Computed values

r2SCAN predicts that the Y-Pt-Zn-Al compound YPtZnAl2 [No. 107] has a bare conduction-electron plasma energy Ep of 5.52 eV, a lowest principal unscreened plasma frequency of 5.09 eV, a position of the lowest plasmon resonance of 14.86 eV, a plasmonic figure of merit −ε′/ε″ at 633 nm of 0.47, an αs (opaque sample) of 35 % and a T_lum (film thickness 10 nm) of 30 %.